Calculated properties

When V2MnBaK2O8 (P-3m1) (+2% (11-20) biaxial strain) is calculated with DFT-PBEsol (remark: doubtful), the harmonic average of the effective mass of holes over crystal directions is 7.033 m_0.
When Al2SrO4 (Fd-3m) is calculated with DFT (LDA), the harmonic average of the effective mass of holes over crystal directions is 1.970 m_0.
We ran DFT (r2SCAN) on Mg5Pb2S4Se3 (R3m) and found that its harmonic average of the effective mass of holes over crystal directions is 1.936 m_0.
We ran mBJ on Sr2BaNa3AsSb2 (Amm2) and found that its harmonic average of the effective mass of holes over crystal directions is 0.355 m_0.